{"formula": "MgNbMn4", "sg": "F-43m", "xc": "r2SCAN", "electric field gradient Vzz at Mg [×10²¹ V/m²]": -0.11, "EFG asymmetry parameter η at the Mg site": 0.00, "magnitude of the Mg quadrupole coupling constant [MHz]": 0.546, "highest-frequency Mg NQR line [MHz]": 0.164, "electric field gradient Vzz at Nb [×10²¹ V/m²]": -3.86, "EFG asymmetry parameter η at the Nb site": 0.00}
{"formula": "LiLa2AgO2Se2", "sg": "P-4m2", "xc": "r2SCAN", "harmonic average of the effective mass of holes over crystal directions [m₀]": 0.590}
{"formula": "IrPd7", "sg": "Fm-3m", "xc": "PET-MAD-S 1.6 (machine-learned potential)", "mean atomic volume [A^3/atom]": 14.7}
{"formula": "GeSi2", "sg": "I41/amd", "case": "+2% uniaxial strain along [100]", "xc": "PBEsol", "mean atomic volume [A^3/atom]": 21.1}
{"formula": "GaAsSeS3", "sg": "P1", "case": "temp. 600 K", "xc": "r2SCAN+rVV10", "median mean free path Λ of thermal energy carriers [nm]": 17, "median velocity of the phonons responsible for heat conduction [km/s]": 2.2, "median relaxation time of heat-carrying phonons [ps]": 7.4}
{"formula": "InGa3As2Sb2", "sg": "R3m", "case": "(11-20) plane strained biaxially by -3%", "xc": "PET-OMat-S (machine-learned potential)", "lowest optical phonon frequency at Γ (imaginary shown as negative) [cm-1]": 22.38}
{"formula": "ilmenite-type LiNbO3", "sg": "R-3", "xc": "GW (G₀W₀@HSE06)", "calculated widest DOS gap near the Fermi level EF [eV]": 6.341, "calculated E_LUMO − E_HOMO [eV]": 6.341, "experimental value": "LiNbO3 (trigonal, R3c): band gap 4.2 eV (single crystal)"}
{"formula": "MgCd2(PO4)2", "sg": "P-1", "xc": "r2SCAN", "conduction-band effective mass [m₀]": 0.45}
{"formula": "BaCuSF", "sg": "P4/nmm", "case": "on the r2SCAN structure", "xc": "DD-r2SCANH with spin-orbit coupling", "calculated smallest valence-to-conduction band separation at the same k-point [eV]": 3.30, "experimental value": "band gap 3.2 eV (298 K, bulk sample, undoped)"}
{"formula": "TiWB4", "sg": "Immm", "xc": "r2SCAN", "elastic constant C44 [GPa]": 223, "elastic constant C55 [GPa]": 224, "elastic constant C66 [GPa]": 263}
{"formula": "P-3m1 La2O3(0001) on R-3m YOF(0001)", "xc": "r2SCAN+rVV10", "work of separation (WoS) [J/m^2]": 1.32, "shortest interfacial contact distance [Å]": 2.43, "interfacial dipole energy [eV]": -1.06}
{"formula": "CuAlSnSe4", "sg": "I-4", "case": "Mg on Al's site, in the growth that favours it most", "xc": "r2SCAN+rVV10 with HSE06 band edges", "formation energy (charge 0, Fermi level at VBM) [eV]": 1.38, "formation energy (charge -1, Fermi level at VBM) [eV]": 1.45}
{"formula": "KGaBr6", "sg": "P1", "xc": "r2SCAN+SOC", "SOC-induced valence-band spin splitting [meV]": 81, "conduction band spin-splitting energy [meV]": 4}
{"formula": "Zr5AgIn3", "sg": "P6_3/mcm", "xc": "r2SCAN", "⟨q_Bader⟩(Zr) [e]": 1.00, "⟨q_Bader⟩(Ag) [e]": -0.81, "⟨q_Bader⟩(In) [e]": -1.40}
{"formula": "In7AlAs8", "sg": "F-43m", "case": "at 600 K", "xc": "r2SCAN+rVV10", "ω at 50% κph accumulation [cm-1]": 32, "ω at 90% κph accumulation [cm-1]": 71}
{"formula": "MgCdSe2", "sg": "Pmc2_1", "case": "free carriers (electrons)", "xc": "HSE06+SOC", "Seebeck coefficient at 600 K and a carrier concentration of 1e+18 cm⁻³ [μV K⁻¹]": -360, "Seebeck coefficient at 600 K and a carrier concentration of 1e+19 cm⁻³ [μV K⁻¹]": -175, "Seebeck coefficient at 600 K and a carrier concentration of 1e+20 cm⁻³ [μV K⁻¹]": -54}
{"formula": "PbH2", "sg": "P4/nmm", "xc": "HSE06", "calculated bandgap [eV]": 0.00}
{"formula": "TiNbMoAl", "sg": "P4mm", "xc": "PBEsol", "bulk modulus B [GPa]": 163}
{"formula": "Cu4Zn3", "sg": "I4/mmm", "xc": "r2SCAN", "dip position in the reflection spectrum [nm]": 440, "minimum reflectance of the dip [%]": 36}
{"formula": "RbBa2AcF8", "sg": "I-4m2", "xc": "r2SCAN", "ΔEf [eV per atom]": -4.10}
{"formula": "GdAg6O8Cl", "sg": "Fm-3m", "xc": "r2SCAN", "magnitude of the O quadrupole coupling constant [MHz]": 7.64, "highest-frequency O NQR line [MHz]": 2.29}
{"formula": "La2CuSbS6", "sg": "P21/c", "case": "(11-1) surface, ending in 3 S over La", "xc": "r2SCAN", "E_vac − EF [eV]": 5.04}
{"formula": "Rb2In2As2O", "sg": "C2/m", "xc": "r2SCAN+rVV10", "G-modulus [GPa]": 20, "Young's modulus [GPa]": 50}
{"formula": "Ca2CuRhO6", "sg": "P21/c", "xc": "r2SCAN", "N(EF) [per eV per atom]": 0.19}